Simulation summary

| Formula | Symmetry | System | Functional | Remark | Result |
|---|---|---|---|---|---|
| SrPd<sub>2</sub>Si<sub>2</sub> | P4/nmm | - | HSE06 | - | formation energy from the elements -0.78 eV/atom |
| cadmium indate | I4<sub>1</sub>/amd | silver on the cadmium site (AgCd), 1 out of 4 | HSE06 | doubtful: the run may have ended in a false, metastable or unconverged electronic or spin state | calculated maximum gap around the Fermi energy 1.169 eV; calculated HOMO-LUMO gap 0.000 eV; highest spin moment of any atom 0.341 Bohr magnetons |
| PdPtAuCu2 | Cm | at 10 GPa | PBEsol | - | lowest ω<sub>opt</sub>(Γ) (< 0 if imaginary) 111.1 cm^-1 |
| BaCu<sub>2</sub>Al | R-3m | +2.25% axial strain along [0001] at fixed cross-section | HSE06 | - | DOS near E<sub>F</sub> (about ±0.2 eV) 0.445 states/eV per atom; avg. Fermi velocity v<sub>F</sub> 6.659 10⁵ m/s; E(ε) − E(0) 3.044 meV atom⁻¹; uniaxial stress (tension positive) 1.867 GPa |
| Ti5Cu | P4/mmm | - | HSE06 | - | calculated energy band gap 0.00 eV |
| Ca5Ga2Sb6 | Pbam | N on Sb's site, site 4g at 0.16 0.82 0, in the growth that favours it most | r2SCAN+rVV10 with HSE06 band edges | - | midgap formation energy 2.44 eV |
| La<sub>6</sub>PtAs<sub>2</sub>Se<sub>3</sub> | C2/m | - | r2SCAN+rVV10 | - | ω<sub>p</sub> 2.07 eV; rms band velocity at the Fermi level 2.96 ×10⁵ m/s; figure of merit ρ<sub>0λ</sub> 38.4 ×10⁻¹⁶ Ω m²; lowest plasma frequency ω<sub>p</sub> 1.41 eV; largest intraband plasma frequency 2.36 eV; resistivity–mean free path product along the best axis 29.9 ×10⁻¹⁶ Ω m² |
| TiSi-terminated Ti<sub>5</sub>Si<sub>3</sub>(10−11)–Ta(110) interface | - | - | r2SCAN+rVV10 | - | work of separation W<sub>sep</sub> 4.16 J m⁻²; work of adhesion W<sub>ad</sub> (at most 2γ_metal) 4.16 J m⁻²; Young–Dupré contact angle 63 deg; equilibrium interface separation d<sub>eq</sub> 1.74 Å |